Crystal  Symmetry  Method  Remark  Result
ZnSn2Se3  Immm  r2SCAN meta-GGA  -  volume of the unit cell (12 atoms) 294.4 Å³
MgCd2HgS4  I-42m  rMS-RPBEl  -  volume of the conventional unit cell (16 atoms) 409.0 Å³
Ba4In5GaSi2  Imm2  r2SCAN meta-GGA  -  volume of the conventional unit cell 783.1 Å³; number of formula units Z 2; volume per atom 32.63 Å³
Cd2SnGeAs4  Aem2  DFT (PBEsol)  -  unit cell volume 850.4 Å³; number of formula units Z 4
CaBi2  Cmcm  revPBE+D3  -  unit-cell volume 350.2 Å³; number of formula units Z 4
Sc3ZrC2Te2  P3m1  r2SCAN meta-GGA  -  conventional cell volume 146.2 Å³; number of formula units Z 1; volume per atom 18.27 Å³
MnCoFe4Pt2Pd2Ni2  Pm  MACE-MPA-0 (machine-learned potential)  -  unit cell volume 159.8 Å³; number of formula units Z 1; volume per atom 13.31 Å³
RuIrO3  R3c  PET-OMat-S (machine-learned potential)  doubtful: it relaxed to a cell whose proportions differ from the given one's by over 8%  unit cell volume (hexagonal axes) 331.1 Å³; number of formula units Z 6
L12 MnPt3  Pm-3m  DFT (PBE)  -  cell volume V 60.76 Å³; number of formula units Z 1
Cs2GeI2Br4  P4/mmm  HSEsol  -  unit cell volume (Z = 2) 661.9 Å³; volume per atom 36.77 Å³
Mn2Fe2Co  Cm  DFT (PBEsol)  -  volume of the unit cell (Z = 2) 103.9 Å³
AuO2  Fd-3m  DFT (PBE)  -  unit cell volume (Z = 16) 803.5 Å³; volume per atom 16.74 Å³
BaY2O4  Cmcm  r2SCAN meta-GGA  -  unit cell volume 442.7 Å³; number of atoms in the cell 28
In2AlN3  Cmc21  r2SCAN meta-GGA  -  unit-cell volume (24 atoms) 325.7 Å³
KLi2PbF8  P-1  r2SCAN meta-GGA  -  unit cell volume (12 atoms) 171.6 Å³
AgLi7O4  R-3m  MACE-MPA-0 (machine-learned potential)  -  conventional cell volume (hexagonal axes) 485.8 Å³; number of atoms in the cell 36
Na2Rh  Fm-3m  DFT (PBEsol)  -  cell volume V (Z = 4) 304.2 Å³
Cs2Cu3Au3S4  P-3m1  r2SCAN+rVV10  -  unit-cell volume (24 atoms) 649.0 Å³; volume per atom 27.04 Å³
Cd6SeS2Te3  P31m  PET-OMat-S (machine-learned potential)  -  unit-cell volume (Z = 1) 380.3 Å³; volume per atom 31.69 Å³
Li2PbMgO4  Pmn21  r2SCAN meta-GGA  -  volume of the unit cell 196.5 Å³; number of formula units Z 2
Ti4GeC2P  P-6m2  r2SCAN meta-GGA  -  unit cell volume (8 atoms) 103.8 Å³
Ba4O3  Cmcm  r2SCAN meta-GGA  -  unit-cell volume 658.8 Å³; number of atoms in the cell 28
FeIn2SnO6  R3  r2SCAN meta-GGA  -  volume of the conventional unit cell (hexagonal axes) 365.4 Å³; number of formula units Z 3; volume per atom 12.18 Å³
LiTiIrSn  F-43m  HSE06 hybrid DFT  -  volume of the unit cell (16 atoms) 244.0 Å³; volume per atom 15.25 Å³